Na2AgAsS4 (I-4) was studied in r2SCAN+rVV10, where its minimum As–S interatomic distance equals 2.18 Å, its minimum Ag–S interatomic distance equals 2.56 Å and its minimum Na–S interatomic distance equals 2.76 Å.